DFT results

Q: What does r²SCAN with HSE06 band edges give for K on Ba's site in Ba(PF6)F (P-1) (in the growth that favours it most) (remark: further charges may be stable)?
A: The defect formation energy at the valence band maximum (q = +1) is 1.15 eV, the defect formation energy at the valence band maximum (q = 0) is 0.47 eV and the defect formation energy at the valence band maximum (q = -1) is 3.27 eV.

Task: estimate the DFT (r2SCAN) result for the thorium technetium silicide ThTc2Si2 (No. 139) (remark: metallic, and in good metals electrons carry most of the heat).
Answer: K/G 5.06, longitudinal sound velocity v_L 4.69 km s⁻¹, v_t 1.86 km s⁻¹, average sound velocity 2.10 km s⁻¹, Debye temp. 240 K and κ_min 0.69 W/m·K

Q: What does DFT (PBEsol) give for TiSn (P6/mmm)?
A: The direction-averaged resistivity scaling figure of merit (ρ_0λ) is 14.25 10⁻¹⁶ Ω m², the ρλ perpendicular to the c-axis is 11.99 10⁻¹⁶ Ω m² and the out-of-plane (c-axis) ρλ product is 22.87 10⁻¹⁶ Ω m².

Q: What does r²SCAN+rVV10 give for molybdenum trioxide-II (No. 11)?
A: The K_0 is 61 GPa.

Task: estimate the hybrid DFT (HSE06) result for Be3CdS3Se (No. 160) (same cell size and shape as Be3ZnS3Se).
Answer: calculated lowest direct bandgap 2.401 eV

Q: What does r²SCAN+rVV10 give for amorphous Si23Ge14Se63 (remark: a learned potential made the glass)?
A: The dens. is 3.584 g/cm3, the E-modulus is 13.611 GPa, the mean number of nearest neighbours is 2.713, the avg. bond length is 2.353 angstrom and the formation energy is -0.324 eV per atom.

Q: What does r²SCAN+rVV10 give for C4H5CdN2O4P (No. 14)?
A: The elastic stiffness constant C11 is 41.9 GPa, the elastic stiffness constant C12 is 14.2 GPa, the elastic stiffness constant C13 is 12.3 GPa, the elastic stiffness constant C22 is 48.2 GPa, the elastic stiffness constant C23 is 29.8 GPa and the elastic stiffness constant C33 is 52.9 GPa.

Task: estimate the DFT (r2SCAN) result for Sr2Cu3O4Br2 (No. 139) (temp. 600 K).
Answer: frequency at which the normalised accumulated lattice thermal conductivity reaches 50% 67 cm^-1 and frequency at which the normalised accumulated lattice thermal conductivity reaches 90% 291 cm^-1